Zr2Pd3In (space group P-3m1) | r2SCAN | unscreened plasma energy of free electrons: 2.59 eV | lowest plasmon: 12.07 eV | plasmonic quality −ε1/ε2 at 633 nm: 0.06 | sunlight absorbed by an opaque piece: 46 % | daylight through a 10 nm film: 38 % | width of hyperbolic range: 0.00 eV
cubic ordered Ga0.25Al0.75As (space group P-43m, No. 215), Fe incorporated on the Ga sublattice (FeGa) | HSE06 | transition level above valence band (0/-1): 0.71 eV | transition level below conduction band (0/-1): 1.19 eV
Zn2Si2AsP3 (space group C2), (100) surface, ending in half a plane of P over ZnSi, from the bulk band edges | r2SCAN | surface ionization energy: 5.8 eV
YCoZn (space group Amm2) | r2SCAN | formation energy: -0.2 eV/atom
orthorhombic PrMgSn (space group Pnma, No. 62) | r2SCAN | resistivity times mean free path along worst axis: 39.7 ×10⁻¹⁶ Ω m² | spin polarisation of current: 21 %
Pd3Sn (space group P63/mmc) | PBEsol | formation energy: -0.5 eV/atom
triclinic MgNb4O10 (space group P1, No. 1) | r2SCAN | density: 5.21 g/cm³ | energy above competing phases: 73 meV/atom | cohesive energy: 6.54 eV/atom
tetragonal ordered Sr0.5Ca0.5O (space group I41/amd, No. 141), Co incorporated on the Ca sublattice (CoCa), defect formation energy minimized over growth conditions | r2SCAN with HSE06 band edges | formation energy with Fermi level at valence band top (charge +3): -1.96 eV | formation energy with Fermi level at valence band top (charge +2): -1.84 eV | formation energy with Fermi level at valence band top (charge +1): -1.05 eV | formation energy with Fermi level at valence band top (charge 0): 0.95 eV | formation energy with Fermi level at valence band top (charge -1): 4.46 eV | formation energy with Fermi level at valence band top (charge -2): 9.43 eV
monoclinic BaLaAgTe3 (space group P21/m, No. 11) | r2SCAN+rVV10 (remark: without LO-TO splitting) | highest zone-center phonon: 147 cm-1
TiFeIrIn (space group F-43m) | SOGGA | lowest optical phonon at the zone centre (negative if imaginary): 197.1 cm⁻¹
Zr2Ru3In (space group P4/mmm) | r2SCAN | field gradient Vzz (Zr): 1.25 ×10²¹ V/m² | field gradient's asymmetry (Zr): 0.00 | quadrupole coupling size (Zr): 5.33 MHz | highest NQR line (Zr): 1.60 MHz | field gradient Vzz (In): -5.46 ×10²¹ V/m² | field gradient's asymmetry (In): 0.00
monoclinic AgPb(SeO3)2 (space group C2/c, No. 15) | r2SCAN | calculated least direct gap: 0.66 eV | calculated band gap with spin-orbit coupling: 0.59 eV